Formula	Space group	Functional	Result
K3ScCr2S6	C2/m	r²SCAN shifted to the HSE06 gap	n(589 nm, E ⊥ ab) 2.37; refractive index along the b axis at 589 nm 2.68; refractive index along the a axis at 589 nm 2.68
Rb₂NaAlAs₂	No. 72	r²SCAN+rVV10 shifted to the HSE06 gap	refractive index along the a axis at 589 nm 2.91; refractive index along the b axis at 589 nm 2.82; refractive index at 589 nm for light polarized along c 3.02
CuC₂NH₂Br	No. 2	r²SCAN+rVV10 shifted to the HSE06 gap	refractive index for 589 nm light polarised at an angle of 4° to the a-axis 1.93; index of refraction at 589 nm for light polarized 29° from the c-axis 2.24; index of refraction at 589 nm along a principal axis tilted 47° from b 2.50
C8H6O2N2S4	P-1	r²SCAN+rVV10 shifted to the HSE06 gap	refractive index for 589 nm light polarised at an angle of 34° to the a-axis 1.70; index of refraction at 589 nm along a principal axis tilted 33° from b 2.06; index of refraction at 589 nm for light polarized 27° from the c-axis 3.96
FrCuO2	Cmcm	r²SCAN shifted to the HSE06 gap	refractive index along the a axis at 589 nm 1.65; refractive index along the b axis at 589 nm 1.99; refractive index at 589 nm for light polarized along c 2.22
VO(PO₄) (oxovanadium(V) phosphate)	No. 135	r²SCAN shifted to the HSE06 gap	real part of the refractive index at 589 nm with the electric field perpendicular to c 2.01; refractive index at 589 nm for light polarized along c 2.03
C8H18Cl2N6O4Pt	P-1	r²SCAN+rVV10 shifted to the HSE06 gap	index of refraction at 589 nm along a principal axis tilted 39° from b 1.66; refractive index for 589 nm light polarised at an angle of 54° to the a-axis 1.78; index of refraction at 589 nm along a principal axis tilted 56° from b 1.84
NaClO₂·3H₂O	No. 2	r²SCAN+rVV10 shifted to the HSE06 gap	refractive index at 589 nm nearly normal to the ac plane 1.46; index of refraction at 589 nm for light polarized 43° from the c-axis 1.50; refractive index for 589 nm light polarised at an angle of 39° to the a-axis 1.62
K₄Na₂AsP	No. 187	r²SCAN+rVV10 shifted to the HSE06 gap	real part of the refractive index at 589 nm with the electric field perpendicular to c 2.95; refractive index at 589 nm for light polarized along c 3.06
Mg2ZnAs2	P3m1	r²SCAN shifted to the HSE06 gap	real part of the refractive index at 589 nm with the electric field perpendicular to c 3.73; refractive index at 589 nm for light polarized along c 3.91
C₁₂H₁₂MnN₁₀O₂	No. 14	r²SCAN+rVV10 shifted to the HSE06 gap	index of refraction at 589 nm for light polarized 33° from the c-axis 1.49; refractive index along the b axis at 589 nm 1.88; refractive index for 589 nm light polarised at an angle of 23° to the a-axis 1.95
Tl₂BaCeSe₄	No. 10	r²SCAN+rVV10 shifted to the HSE06 gap	refractive index at 589 nm for light polarized along c 2.61; index of refraction for 589 nm light polarized perpendicular to the bc-plane 3.04; refractive index along the b axis at 589 nm 3.09
AgCuTiS₃	No. 11	r²SCAN shifted to the HSE06 gap	refractive index along the b axis at 589 nm 3.76; refractive index for 589 nm light polarised at an angle of 33° to the a-axis 3.73; index of refraction at 589 nm for light polarized 50° from the c-axis 4.22
C26H39Cl2N2O4Sc	C2	r²SCAN+rVV10 shifted to the HSE06 gap	refractive index for 589 nm light polarised at an angle of 31° to the a-axis 1.64; index of refraction at 589 nm for light polarized 27° from the c-axis 1.75; refractive index along the b axis at 589 nm 1.79
K3AsO3Se	P21/m	r²SCAN shifted to the HSE06 gap	index of refraction at 589 nm for light polarized 47° from the c-axis 1.72; refractive index along the b axis at 589 nm 1.73; refractive index for 589 nm light polarised at an angle of 33° to the a-axis 1.89
NiFeGaO₄	No. 74	r²SCAN+U shifted to the HSE06 gap	refractive index along the a axis at 589 nm 2.12; refractive index along the b axis at 589 nm 2.25; refractive index at 589 nm for light polarized along c 2.18
SrCe₂S₄	No. 122	r²SCAN shifted to the HSE06 gap	real part of the refractive index at 589 nm with the electric field perpendicular to c 2.40; refractive index at 589 nm for light polarized along c 2.41
KBi(NO3)Cl3	P21/c	r²SCAN shifted to the HSE06 gap	refractive index along the b axis at 589 nm 1.87; refractive index for 589 nm light polarised at an angle of 14° to the a-axis 1.90; index of refraction at 589 nm for light polarized 27° from the c-axis 1.93
Rh(O₂)F₄	No. 2	r²SCAN+rVV10 shifted to the HSE06 gap	index of refraction at 589 nm for light polarized 30° from the c-axis 0.84; refractive index for 589 nm light polarised at an angle of 37° to the a-axis 1.57; index of refraction at 589 nm along a principal axis tilted 32° from b 1.79
YMgInTe₃	No. 63	r²SCAN+rVV10 shifted to the HSE06 gap	refractive index along the a axis at 589 nm 3.57; refractive index along the b axis at 589 nm 3.48; refractive index at 589 nm for light polarized along c 3.42
Li2CrHf2S6	C2/m	r²SCAN shifted to the HSE06 gap	refractive index along the a axis at 589 nm 2.48; n(589 nm, E ⊥ ab) 2.40; refractive index along the b axis at 589 nm 2.74
CsK₂SrCl₅	No. 71	r²SCAN+rVV10 shifted to the HSE06 gap	refractive index along the a axis at 589 nm 1.58; refractive index along the b axis at 589 nm 1.57; refractive index at 589 nm for light polarized along c 1.58
PbCd₂Cl₆	No. 162	r²SCAN shifted to the HSE06 gap with spin–orbit coupling	real part of the refractive index at 589 nm with the electric field perpendicular to c 2.02; refractive index at 589 nm for light polarized along c 2.00
La3Co2O9	Cc	r²SCAN+U shifted to the HSE06 gap	refractive index along the b axis at 589 nm 3.07; refractive index (589 nm, nearly ⊥ bc plane) 3.22; index of refraction at 589 nm for light polarized 6° from the c-axis 3.55